With r2SCAN meta-GGA, we obtain for Cu2SiO3 [Imm2] a density-of-states mass of conduction electrons of 0.62 m_e, an electron effective density of states (Nc) at 300 K of 1.2e+19 cm⁻³, a splitting between the lowest and second-lowest conduction bands of 2.46 eV, a hole effective mass of 5.1 m_e, a DOS effective mass m*_DOS (holes) of 5.5 m_e and a 300 K effective density of valence-band states NV of 3.2e+20 cm⁻³.
Calculations on an InPSb (Sb content 31.25%)/InGaAs (In content 68.75%) heterostructure (substrate: InAs(001)) with HSE06 + SOC yield a valence band offset (InP0.6875Sb0.3125 relative to In0.6875Ga0.3125As) of 0.027 eV and a computed band gap Eg of In0.6875Ga0.3125As of 0.205 eV.
With r²SCAN+rVV10, we obtain for orthorhombic LiPb2Br6 [Pnnm, no. 58] a hyperbolic window width of 0.09 eV and an average imaginary part of the interband relative permittivity (800–2500 nm) of 1.8.
Calculations on a randomly mixed alloy of Cd0.743Ge0.257Te [F-43m, no. 216] with r²SCAN+rVV10 (remark: The cell didn't keep the structure that is given, since its atoms moved up to 1.1 Å from their sites, so its values are those of a distorted form) yield an avg. interatomic distance for bonded Cd–Te pairs of 2.84 Å and an avg. interatomic distance for bonded Ge–Te pairs of 2.85 Å.
Calculations on the point defect As_Zn in monoclinic zinc metaarsenite [P2_1/c, no. 14] with r²SCAN+rVV10 with HSE06 band edges (remark: further charges may be stable) yield a (0/+1) CTL above the VBM of 3.01 eV, a (0/+1) CTL below the CBM of 1.83 eV, a (−1/0) CTL above the VBM of 3.33 eV and a (−1/0) CTL below the CBM of 1.52 eV.
With HSE06 hybrid DFT, we obtain for Sn3P2Se6 [P-3] a computed band gap of 0.39 eV.
Calculations on 1T-hafnium diselenide [P-3m1, no. 164] with r²SCAN+D3(BJ) (remark: without LO-TO splitting) yield a highest Γ-point phonon frequency of 223 cm⁻¹.
Calculations on monoclinic Ga2Al2Te3S3 [Cm, no. 8] with HSE06+D3(BJ) yield a direction-averaged hole mass mh (harmonic mean) of 0.475 m_e, a Voigt–Reuss–Hill shear modulus of 26.42 GPa, an E_Hill of 65.81 GPa, a largest normal-mode wavenumber at the simulation cell's Brillouin-zone center of 402.6 cm⁻¹, an alloy formation enthalpy from the Cmc21 parent compounds GaAlS3 and GaAlTe3 of 47.90 meV atom⁻¹ and a Hill-averaged Poisson ratio of 0.246.
Calculations on monoclinic Ag2ScTe3 [C2/m, no. 12] with r²SCAN+rVV10 yield a computed energy gap including spin-orbit interaction of 0.00 eV.
Calculations on tetragonal Ag2InAlTe4 [I-4, no. 82] with perturbation theory (r²SCAN) yield a high-frequency dielectric constant used as input to AMSET of 8.5.
Calculations on hexagonal tantalum digermanide [P6_222, no. 180] with r2SCAN meta-GGA yield a sum of the 0 K compliance matrix elements S11 and S12 of 2.95 1/TPa, a S13 at 0 K of -0.57 1/TPa and a S33 at 0 K of 2.65 1/TPa.
Calculations on hexagonal NaHg2O2I [P6_222, no. 180] with r2SCAN meta-GGA yield a Hg rms vibrational amplitude per axis at 0 K of 3.9 pm and a Hg rms vibrational amplitude per axis at 300 K of 13.2 pm.